Simulation summary

formula & symmetry & method & result \\
\hline
Sn3CdS4 & R-3m, No. 166 & GGA-PBE & unit cell volume (hexagonal axes) 573.8 Å³; number of atoms in the cell 24 \\
Y4Se3 & R-3m, No. 166 & WC & unit cell volume (hexagonal axes) 526.8 Å³; number of formula units Z 3 \\
NaCl-type AlAs & - & MS2 & cell volume 143.6 Å³; number of atoms in the cell 8; volume per atom 17.95 Å³ \\
TlCuHfS3 & Cmcm & r²SCAN & conventional cell volume 515.1 Å³; number of atoms in the cell 24 \\
W5Mo3 & I-4m2, No. 119 & GGA-PBEsol & unit-cell volume (16 atoms) 248.9 Å³ \\
Cu4Ag3Ni & Pmm2, No. 25 & PET-OMat-S (machine-learned potential) & unit cell volume (Z = 1) 111.1 Å³; volume per atom 13.89 Å³ \\
SnBi2O5 & Cmc2_1, No. 36 & MACE-MPA-0 (machine-learned potential) & conventional cell volume (32 atoms) 530.1 Å³; volume per atom 16.57 Å³ \\
AgS2 & P-1, No. 2 & r²SCAN+rVV10 & unit cell volume (12 atoms) 247.3 Å³ \\
Heusler GaRu2Nb & - & HSE & cell volume (16 atoms) 230.7 Å³; volume per atom 14.42 Å³ \\
Al8Ir4B & I4_1/acd, No. 142 & r²SCAN & unit cell volume 1524 Å³; number of atoms in the cell 104 \\
Al2CuNiLa & P4/nmm, No. 129 & r²SCAN & unit cell volume 181.9 Å³; number of atoms in the cell 10 \\
Cr2AgLiO4 & P6_3/mmc, No. 194 & PBE+U & volume of the unit cell (16 atoms) 191.2 Å³ \\
V3Ni2BiK2O12 & I4_1/acd, No. 142 & r²SCAN+U & cell volume (Z = 8) 2037 Å³ \\
Ga4PAs2Sb & Pm, No. 6 & GGA-PBEsol & unit cell volume 187.4 Å³; number of formula units Z 1; volume per atom 23.43 Å³ \\
AuTl2SbBr6 & P1, No. 1 & r²SCAN+rVV10 & unit-cell volume 328.7 Å³; number of atoms in the cell 10 \\
Ga9Mn2Sc3 & Immm, No. 71 & r²SCAN & cell volume (28 atoms) 465.1 Å³ \\
CaSrN4 & C2, No. 5 & HSE & cell volume V 169.9 Å³; number of formula units Z 2 \\
Al2BiScO6 & P-3m1, No. 164 & GGA-PBE & volume of the conventional unit cell 118.7 Å³; number of formula units Z 1 \\
Sc21RbSe30 & C2/m, No. 12 & r²SCAN & cell volume 2710 Å³; number of formula units Z 2 \\
PbZrLa & P4/nmm, No. 129 & PET-MAD-S 1.6 (machine-learned potential) & volume of the conventional unit cell 177.0 Å³; number of atoms in the cell 6 \\
BeTl2GeTe4 & I-42m, No. 121 & r²SCAN+rVV10 & cell volume (Z = 2) 471.8 Å³ \\
Ga3In5S8 & Cm, No. 8 & PET-OMat-S+D3(BJ) (machine-learned potential) & unit cell volume 775.6 Å³; number of formula units Z 2; volume per atom 24.24 Å³ \\
SnGe3S4 & R-3m, No. 166 & r²SCAN & unit cell volume (hexagonal axes, 24 atoms) 498.2 Å³ \\
In4ZnP4O & R3m, No. 160 & GGA-PBEsol & volume of the conventional unit cell (hexagonal axes) 688.7 Å³; number of formula units Z 3; volume per atom 22.96 Å³ \\
rock-salt CdTe & Fm-3m & GGA-PBEsol & volume of the conventional unit cell 215.8 Å³; number of atoms in the cell 8 \\
Cu3Rh2Sr & Cmmm, No. 65 & r²SCAN & volume of the unit cell (Z = 2) 194.8 Å³ \\
CdMg2Se2Te & Cmc2_1, No. 36 & GGA-PBEsol & volume of the unit cell 692.2 Å³; number of formula units Z 4 \\
CrSe2 & P-3m1 & optB86b-vdW & volume of the conventional unit cell 59.58 Å³; number of atoms in the cell 3 \\
GaAu2Ca8 & Cm, No. 8 & r²SCAN & cell volume 701.4 Å³; number of atoms in the cell 22 \\
Ga6PAs2Sb3 & P3m1, No. 156 & GGA-PBEsol & unit cell volume 301.5 Å³; number of atoms in the cell 12 \\
rock-salt KCl & Fm-3m, No. 225 & GGA-PBEsol & conventional cell volume (8 atoms) 244.0 Å³ \\
Ba3SnO5 & P-43m & rigid-ion Morse (force field) & unit cell volume (9 atoms) 195.3 Å³ \\